1. Fe₂Ir₂O₇ (space group Fd3̄m, No. 227): DFT-PBEsol (remark: not the ground state) volume of the conventional unit cell 905.6 Å³, number of atoms in the cell 88
2. scheelite-type NaTcO₄: DFT-PBE volume of the conventional unit cell 357.1 Å³, number of formula units Z 4
3. WMo₃S₈ (space group Pmm2, No. 25): PET-OMat-S+D3(BJ) (machine-learned potential) volume of the conventional unit cell 210.3 Å³, number of formula units Z 1
4. AuTaCl₆ (space group R3̄, No. 148): SevenNet-0 (machine-learned potential) volume of the conventional unit cell (hexagonal axes) 659.6 Å³, number of atoms in the cell 24
5. LiNbO3 (space group P4/mbm): DFT-PBE volume of the conventional unit cell 114.8 Å³, number of formula units Z 2
6. C11H10N2O3S (space group P-1): r2SCAN+rVV10 volume of the conventional unit cell 504.9 Å³, number of formula units Z 2
7. Sr₅Ca₄MgTe₁₀ (space group R3m, No. 160): DFT-r2SCAN volume of the conventional unit cell (hexagonal axes, 60 atoms) 2123 Å³
8. Ba2TiTaO6 (space group P4/mmm): DFT-PBE volume of the conventional unit cell 135.8 Å³, number of atoms in the cell 10
9. Ni₃Ge₃Si₄ (space group Im3̄m, No. 229): DFT-PBE volume of the conventional unit cell (40 atoms) 575.6 Å³
10. RaSiH₆ (space group R3̄m, No. 166): DFT-r2SCAN volume of the conventional unit cell (hexagonal axes, Z = 3) 287.8 Å³
11. CaAu₂Ge (space group Cmcm, No. 63): DFT-r2SCAN volume of the conventional unit cell (Z = 4) 322.6 Å³
12. Rb₂Cd₂Br₅Cl (space group P4/m, No. 83): DFT-PBEsol volume of the conventional unit cell 310.3 Å³, number of formula units Z 1, volume per atom 31.03 Å³
13. BaAuSi₃ (space group I4mm, No. 107): WC volume of the conventional unit cell (Z = 2) 202.9 Å³, volume per atom 20.29 Å³
14. Mg₂SnSiN₄ (space group I4̄, No. 82): mBEEF volume of the conventional unit cell 193.9 Å³, number of atoms in the cell 16
15. KAsSeO₆ (space group P312, No. 149): DFT-HSE06 volume of the conventional unit cell (9 atoms) 122.3 Å³
16. Mg₆Al₂N (space group Fm3̄m, No. 225): HSEsol+SOC volume of the conventional unit cell 645.6 Å³, number of atoms in the cell 36
17. Cd₂HgC₃N₆ (space group C2/m, No. 12): SCAN+rVV10 volume of the conventional unit cell (Z = 2) 320.3 Å³, volume per atom 13.35 Å³
18. La₂Mg₅Si₃ (space group P4mm, No. 99): PET-MAD-S 1.6 (machine-learned potential) volume of the conventional unit cell (Z = 1) 226.8 Å³
19. Ga2NCl (space group P-6m2): rVV10 volume of the conventional unit cell 164.8 Å³, number of atoms in the cell 8
20. La₂AsS (space group P4/mmm, No. 123): PET-OMAD-S (machine-learned potential) volume of the conventional unit cell (4 atoms) 107.4 Å³
21. Hf₂NbMn₃ (space group P6₃/mmc, No. 194): DFT-r2SCAN volume of the conventional unit cell 201.5 Å³, number of atoms in the cell 12, volume per atom 16.79 Å³
22. PbSi₄C₅ (space group I4̄, No. 82): DFT-PBEsol volume of the conventional unit cell 230.7 Å³, number of formula units Z 2
23. SrHg₄S₅ (space group R3̄m, No. 166): PET-OMAD-S (machine-learned potential) volume of the conventional unit cell (hexagonal axes) 642.5 Å³, number of formula units Z 3
24. Hf3P2S3 (space group P-62m): MACE-MPA-0 (machine-learned potential) volume of the conventional unit cell (Z = 1) 151.6 Å³